First-principles data

r²SCAN run on NiSc7Cl12 (R-3) finished: C11 = 61.0 GPa, C12 = 17.2 GPa, C13 = 15.6 GPa, C33 = 62.9 GPa, C44 = 20.6 GPa, C14 = 5.2 GPa
r²SCAN run on ScHf3Pd4 (Pm) finished: C44 = 56.1 GPa, C55 = 16.6 GPa, C66 = 45.6 GPa, C15 = 1.8 GPa, C25 = 3.2 GPa, C35 = 4.1 GPa
r²SCAN run on FeGeSi30 (P1) finished: C45 = 4.2 GPa, C46 = 5.2 GPa, C56 = -4.7 GPa
r2SCAN+rVV10 run on NiCoTe2 (Ibam) finished: C11 = 83.5 GPa, C12 = 20.2 GPa, C13 = 23.5 GPa, C22 = 44.3 GPa, C23 = 18.0 GPa, C33 = 89.6 GPa
r²SCAN run on Bi4MgO8 (P1) finished: C11 = 119 GPa, C12 = 60.5 GPa, C13 = 29.7 GPa, C22 = 138 GPa, C23 = 66.2 GPa, C33 = 122 GPa
r2SCAN+rVV10 run on WTeSe (P-6m2) finished: C11 = 172 GPa, C12 = 32.7 GPa, C13 = 11.3 GPa, C33 = 47.2 GPa, C44 = 17.5 GPa
r2SCAN+rVV10 run on Ba3Zn2Bi4 (C2/m) finished: C44 = 27.4 GPa, C55 = 21.2 GPa, C66 = 18.6 GPa, C15 = 6.9 GPa, C25 = 3.2 GPa, C35 = 2.2 GPa
r2SCAN+rVV10 run on C8H26Br6O4S4Te (P-1) finished: C44 = 5.6 GPa, C55 = 6.2 GPa, C66 = 5.7 GPa, C14 = -0.8 GPa, C15 = -1.1 GPa, C16 = -0.1 GPa